Ag1 Ga1 O1 S1 (space group P2₁/c, no. 14) was studied in r2SCAN, where its unit-cell volume equals 293.3 Å³ and its number of formula units Z equals 4.
O4 Pt3 (space group Pm3̄n, no. 223) was studied in PBEsol, where its unit-cell volume (14 atoms) equals 173.2 Å³ and its volume per atom equals 12.37 Å³.